DFT results

Q: What does r²SCAN+SOC give for InTiSeS (R3m)?
A: The V/N is 22.2 Å³ per atom.

Task: estimate the r2SCAN meta-GGA result for Co<sub>6</sub>FeMn (P4/mmm).
Answer: V/N 11.3 Å³ per atom